Computed values

HgInO2 (P63/mmc) | GGA-PBE | volume of the unit cell 133.2 Å³ | number of formula units Z 2